Crystal; Symmetry; Functional; Unit-cell volume (Z = 4) [Å³]
KRhNpS3; Cmcm; DFT-r2SCAN; 570.7